We ran r2SCAN on InAl(BO3)2 [R-3] and found that its theoretical density is 4.73 g/cc, its ΔE vs. competing phases is -7 meV/atom and its cohesive energy (E_coh) is 6.15 eV atom⁻¹.
When LaPd₂Si [Cmcm, no. 63] is calculated with r2SCAN, the ρλ product along the least favorable axis is 23.9 ×10⁻¹⁶ Ω m².